Computed values

rock-salt LaS was studied in r2SCAN+D3, where its Γ-point TO mode frequency equals 265 cm⁻¹.

wurtz-stannite Cu2CdSiSe4 was studied in r²SCAN, where its formation enthalpy equals -0.5 eV atom⁻¹.

Within r2SCAN+U, Mn4O7 (space group P-1, no. 2) is found to have an average volume of manganese atoms by Bader partitioning of 7.3 Å^3 and an average volume of oxygen atoms by Bader partitioning of 11.5 Å^3.

Ga2AlN2P (space group P3m1, no. 156) was studied in r²SCAN (remark: doubtful), where its phonon-limited basal-plane resistivity at 300 K equals 32.90 μΩ·cm, its ρph(300 K) along c equals 47.33 μΩ·cm, its electron-phonon coupling strength λ equals 0.154 and its electronic mean free path at T = 300 K equals 40.45 nm.

Within r²SCAN, In3Al5O12 (space group Ia-3d, no. 230) (temperature: 300 K) is found to have a median heat-carrier MFP of 32 nm, a v_median of heat-carrying phonons of 3.7 km s⁻¹ and a median relaxation time of heat-carrying phonons of 6.8 ps.

Within r2SCAN+rVV10 with HSE06 band edges, a tin interstitial (Sn_i) in SnS2 (space group R-3m, no. 166) (remark: further charges may be stable) is found to have a full width at half maximum of the emission band at 300 K for hole capture at charge +2 of 0.35 eV.

Cs3Al3OSe4S (space group P-1) was studied in r²SCAN, where its ΔE vs. competing phases equals 67 meV/atom.

Sr4PbTe5 (space group I4/m) was studied in r²SCAN, where its maximum zone-centre vibrational frequency of the computational cell equals 127.0 cm⁻¹.